Calculations on OsFePb<sub>2</sub>O<sub>6</sub> [I4mm, no. 107] with DFT-PBE yield a magnetic moment per formula unit of 2.01 μB.